| crystal | symmetry | method | remark | result |
|---|---|---|---|---|
| CsAuUSe3 | Cmcm, #63 | r2SCAN+rVV10 | - | unit cell volume (Z = 4) 711.1 Å³; volume per atom 29.63 Å³ |
| HfTa2MoO6 | R3, #146 | GGA-PBEsol | doubtful | unit cell volume (hexagonal axes, 30 atoms) 344.4 Å³ |
| MnFe2Sn3 | Cmmm, #65 | r²SCAN | - | unit cell volume (Z = 2) 224.4 Å³ |
| Ti5Si4 | P4_12_12, #92 | GGA-PBEsol | - | unit cell volume (36 atoms) 532.8 Å³; volume per atom 14.80 Å³ |
| Ac2NiO4 | I4/mmm, #139 | r2SCAN+U | - | unit cell volume 204.3 Å³; number of formula units Z 2 |
| AgAsO2 | C2, #5 | PET-OMat-S (machine-learned potential) | - | unit cell volume 278.1 Å³; number of atoms in the cell 16 |
| Ca2AgBi | P2_1/m, #11 | r2SCAN+rVV10 | - | unit cell volume 229.7 Å³; number of atoms in the cell 8 |
| AlB2-type BaGa2 | - | GGA-PBE | - | unit cell volume (3 atoms) 88.44 Å³; volume per atom 29.48 Å³ |
| SrAuAg | P-6m2 | r²SCAN | - | unit cell volume 77.98 Å³; number of atoms in the cell 3 |
| Cd4SO3 | P-43m | SevenNet-l3i5 (machine-learned potential) | - | unit cell volume 152.1 Å³; number of atoms in the cell 8 |
| YbNi2H7 | P6/mmm, #191 | r²SCAN | - | unit cell volume 68.40 Å³; number of formula units Z 1 |
| Sb4Al2P3As3 | P3m1 | PET-OMAD-S+D3(BJ) (machine-learned potential) | - | unit cell volume 320.4 Å³; number of formula units Z 1; volume per atom 26.70 Å³ |
| SmPdZn | P-62m | r²SCAN | - | unit cell volume (9 atoms) 187.9 Å³; volume per atom 20.88 Å³ |
| alpha-PbO | P4/nmm, #129 | r2SCAN+rVV10 | - | unit cell volume (4 atoms) 78.70 Å³; volume per atom 19.67 Å³ |
| Sr15AcCr15AtO64 | P1 | GGA-PBEsol | - | unit cell volume (Z = 1) 1328 Å³ |
| NiTiO3 | R-3, #148 | r²SCAN | - | unit cell volume (hexagonal axes) 605.1 Å³; number of formula units Z 12 |
| RbTl2BrCl2 | P4/mmm, #123 | r2SCAN+rVV10 | - | unit cell volume 174.8 Å³; number of formula units Z 1 |
| ScZrSb2 | R-3m | r2SCAN+rVV10 | - | unit cell volume (hexagonal axes) 297.7 Å³; number of formula units Z 3 |
| Cu2AgTaSe4 | P-42m | GGA-PBEsol | - | unit cell volume 190.6 Å³; number of formula units Z 1; volume per atom 23.83 Å³ |
| Ga3AlN2P2 | R3m, #160 | PET-OMat-S (machine-learned potential) | - | unit cell volume (hexagonal axes) 384.7 Å³; number of formula units Z 3 |
| Rb5NaAl3O3(BO3)3 | P1, #1 | r²SCAN | - | unit cell volume (24 atoms) 380.4 Å³; volume per atom 15.85 Å³ |
| CaCoAlO4 | P21/m | r²SCAN | - | unit cell volume (14 atoms) 149.7 Å³ |
| ZnTe | C2/m | rVV10 | - | unit cell volume 230.6 Å³; number of atoms in the cell 8 |
| Hf3Zr2TiAu6 | Cmm2, #35 | GGA-PBEsol | - | unit cell volume (24 atoms) 447.0 Å³ |
| In3Ga2As5 | R3m, #160 | GGA-PBEsol | - | unit cell volume (hexagonal axes, 30 atoms) 779.3 Å³; volume per atom 25.98 Å³ |
| ZrGeTe4 | Cmc2_1, #36 | GGA-PBE | - | unit cell volume 772.6 Å³; number of atoms in the cell 24; volume per atom 32.19 Å³ |
| HfZr2Co3Zn3In3 | Imm2, #44 | HSE | - | unit cell volume (Z = 2) 384.5 Å³ |
| Hf2CoGe2 | P4/mbm, #127 | GGA-PBEsol | - | unit cell volume (10 atoms) 160.1 Å³ |
| In4Ga6ScAlN12 | Cm | MACE-MPA-0 (machine-learned potential) | - | unit cell volume 632.8 Å³; number of formula units Z 2 |
| Zn2AlO2(AsO4) | P2_1/c, #14 | r2SCAN+rVV10 | - | unit cell volume 470.4 Å³; number of atoms in the cell 40 |
| Pt5InP | P4/mmm | r²SCAN | - | unit cell volume 110.3 Å³; number of formula units Z 1 |
| Mg3Pd2Ga4 | C2/m, #12 | r²SCAN | - | unit cell volume 303.3 Å³; number of formula units Z 2 |